V2Pd2GeSi [Pmc21] by hybrid DFT (HSE06) (remark: doubtful) => cell volume V (12 atoms) 179.4 Å³
MgCr(CO3)2 [P21/c] by r²SCAN+U+rVV10 => cell volume V 192.0 Å³, number of formula units Z 2, volume per atom 9.600 Å³